First-principles data

r2SCAN predicts that Ag7 Al3 La2 (P2/m) has a resistivity times mean free path along worst axis of 20.0 ×10⁻¹⁶ Ω m².

r2SCAN predicts that a-Fe51Co25Ta5P19 (at.%) (remark: a learned potential made the glass) has a density of 8.171 g/cm³, a mean coordination of 12.265, a mean bond length of 2.556 Å and a formation energy of -0.127 eV/atom.

r2SCAN predicts that C3 N2 V1 Zr4 (R-3m) has a formation energy of -1.35 eV per atom.

r2SCAN with spin–orbit coupling predicts that holes in the valence band of Ba2 I1 Na1 O6 (Fm-3m) has a Seebeck coefficient at 600 K (doping 1e+18 per cm³) of 832 μV/K, a Seebeck coefficient at 600 K (doping 1e+19 per cm³) of 633 μV/K, a Seebeck coefficient at 600 K (doping 1e+20 per cm³) of 435 μV/K and a Seebeck coefficient at 600 K (doping 1e+21 per cm³) of 237 μV/K.